Computed values

Zr₅O₃ in P3̄c1, No. 165 was studied in r²SCAN, where its unit cell volume equals 717.1 Å³ and its number of formula units Z equals 6.

Within r²SCAN-L, CdLuAsS in R3m, No. 160 is found to have a unit cell volume (hexagonal axes) of 345.9 Å³, a number of formula units Z of 3 and a volume per atom of 28.82 Å³.

Within HSE06, SnCGeSi₅ in Pmm2, No. 25 is found to have a unit cell volume (8 atoms) of 152.1 Å³.

Within PBE, HfZr₃Al₁₂ in Amm2, No. 38 is found to have a unit cell volume of 556.6 Å³, a number of formula units Z of 2 and a volume per atom of 17.39 Å³.